Calculated properties

Compound	Symmetry	System	Theory	Remark	Result
GaB5P6	#156	+1.5% biaxial strain in the (10-10) plane	SevenNet-l3i5 (machine-learned potential)	-	E_strain 3.891 meV/atom; average of the two in-plane principal stresses (tension taken as positive) 2.602 GPa
Li2CaNbF8	#82	-	r²SCAN	-	in-plane electron effective mass m*ab 5.8 m0
interface between Ir and ZnTe(110)	-	-	r²SCAN	-	interfacial energy γ 1.45 J/m^2
double perovskite Sr2ZnWO6	#14	point defect H(i), in the growth that favours it most	r2SCAN with HSE06 band edges	The perfect crystal gains by a distortion that a defect or a carrier set off in another calculation, so it is probably unstable at 0 K, and these numbers are for the undistorted form	E_f(q = +1, EF = E_VBM) -1.68 eV; E_f(q = 0, EF = E_VBM) 1.98 eV; E_f(q = -1, EF = E_VBM) 6.50 eV
TlHIBr	#160	-	r2SCAN shifted to the HSE06 gap + SOC	-	refractive index for 589 nm light polarised normal to the c axis 1.96; c-axis refractive index at 589 nm 2.19
Nb2MoO8	P1	Nb vacancy, site 1a at 0.37 0.13 0.26	r2SCAN with HSE06 band edges	further charges may be stable	ε(0/1+) − Ev 1.27 eV; donor ionization energy (0/1+) 2.03 eV; acceptor ionization energy (1-/0) 1.75 eV; Ec − ε(1-/0) 1.54 eV; ε(5-/1-) − Ev 2.36 eV; Ec − ε(5-/1-) 0.94 eV
Ta4NbW3	#47	-	r²SCAN	-	DOS(EF) 0.89 per eV per atom
FeCoCu2Be3	#107	double counting: fixed, bands: r2scan, kelvin: 600	r2SCAN+DMFT at 600 K with a fixed double counting	-	smaller of the magnetic-ion shares of the valence and conduction band edge states in DMFT, taken as 0 when no gap exists or a wide band sets it 0.00 %
K3LaNp2Te6	C2/m	-	r2SCAN+rVV10	-	μ_0M_s 0.21 T
MgZn8	#139	-	LDA	-	DOS within ~0.2 eV of EF 0.287 states/eV per atom
Mn3Mg2STe4	#160	-	HSE06	not the ground state	frequency of the lowest Γ-point optical mode (negative values denote imaginary frequencies) 26.07 1/cm
Pt6ZnSn	#123	-	r²SCAN	-	electric field gradient Vzz at Zn -0.09 ×10²¹ V/m²; asymmetry parameter η of the Zn EFG tensor 0.00; Zn quadrupolar coupling magnitude 0.266 MHz; highest ν_NQR(Zn) 0.080 MHz; electric field gradient Vzz at Sn 2.04 ×10²¹ V/m²; asymmetry parameter η of the Sn EFG tensor 0.00